Task: estimate the r2SCAN result for FeB-type YPt (Pnma).
Answer: volume of the unit cell (8 atoms) 176.7 Å³ and volume per atom 22.09 Å³

Task: estimate the vdW-DF3-opt1 result for HgCd3S2Se2 (R3m).
Answer: cell volume V (hexagonal axes, 24 atoms) 517.9 Å³

Q: What does PET-MAD-S 1.6 (machine-learned potential) give for HgMg7S6Se2 (P3m1)?
A: The unit cell volume is 384.4 Å³ and the number of formula units Z is 1.

Task: estimate the r2SCAN result for BaTiSe3 (C2221).
Answer: cell volume V 527.6 Å³ and number of formula units Z 4